Simulation summary

Ca₂Ag₅Zn₅ (Pmmm, no. 47) by DFT (r2SCAN) => total magnetic moment per formula unit 0.00 μB
RaCoF₆ (P1̄, no. 2) by r2SCAN+U => magnetic moment 0.00 μB/formula unit
Sr₆La₆RhPd₂₄Zn₈ (Pm3̄m, no. 221) by DFT (r2SCAN) => magnetic moment 0.00 μB/formula unit
Fe₅Co₄Si₃ (Imm2, no. 44) by HISS (remark: another spin order may be lower) => total spin moment 20.00 μB/formula unit
NaTiSe₂ (I4̄m2, no. 119) by DFT-PBEsol (remark: another spin order may be lower) => total spin moment 0.96 μB/formula unit
Sr₂PCl (R3̄m, no. 166) by r2SCAN+rVV10 => total spin moment 0.00 μB/formula unit
Li₄GdCd₄ (I4/mmm, no. 139) by DFT (r2SCAN) => net magnetic moment 0.00 μB/formula unit
Cs₂RuCl₆ (Fm3̄m, no. 225) by TPSS (remark: other calculations of this phase find no net moment) => magnetic moment per formula unit 2.00 μB
HfNbCrN₃ (C2/m, no. 12) by HSE12s (remark: not the ground state) => net magnetic moment 2.78 μB per formula unit
Mo₂Mn₃Si (R3̄m, no. 166) by PBEsol+SOC (remark: other calculations of this phase find no net moment) => magnetic moment per formula unit 4.01 μB
La₂VNiO₆ (R3̄, no. 148) by PBEsol+SOC (remark: not the ground state) => total magnetic moment per formula unit 2.43 μB
Sc₅Al₃Ir₄Co₂Ni₂ (Pm, no. 6) by DFT-PBEsol (remark: another spin order may be lower) => total magnetic moment per formula unit 1.17 μB
Ta₃₅AgTe₅Se₅ (P2, no. 3) by r2SCAN+rVV10 => total magnetic moment 0.00 μB/formula unit
PdHg (P2₁3, no. 198) by DFT (r2SCAN) => net moment per formula unit 0.00 μB
Mn3CuFe2Ge6 (C2/m) by DFT-PBEsol (remark: another spin order may be lower) => magnetic moment 7.17 μB/formula unit
SrCu₃Si₂ (C2/m, no. 12) by DFT (r2SCAN) => net magnetic moment 0.00 μB per formula unit
Y₆In₂O (P3̄m1, no. 164) by DFT (r2SCAN) => net moment per formula unit 3.44 μB
ZnAlAsSe (Pmm2, no. 25) by r2SCAN+rVV10 => total magnetic moment per formula unit 0.00 μB
Cu2HgSe3 (Cc) by r2SCAN+rVV10 => total magnetic moment 0.00 μB per formula unit
FeSe₂ (P6₃/mmc, no. 194) by DFT (LDA) (remark: another spin order may be lower) => total spin moment per formula unit 1.73 μB
PrNiGe (Pnma, no. 62) by DFT (r2SCAN) (remark: 4f moments left out) => magnetic moment 0.00 μB per formula unit
InSnSiSb (P3) by r2SCAN+rVV10 => net moment per formula unit 0.00 μB
Mg2Cd2TeSe3 (P-4m2) by r2SCAN+rVV10 => total spin moment 0.00 μB/formula unit
Li₂MnO₂ (P1, no. 1) by r2SCAN+rVV10 => magnetic moment per formula unit 0.00 μB